First-principles data

Calculations on RhIrCu in P4/nmm with r2SCAN meta-GGA yield an energy above the ground-state hull of 20 meV atom⁻¹, a crystal binding energy relative to isolated atoms of 5.48 eV/atom, a DOS at the Fermi level of 0.85 per eV per atom, a bare Sommerfeld coefficient of 5.97 mJ/(mol K²), a D_calc of 15.07 g/cm3 and a formation energy with SOC of -0.003 eV/atom.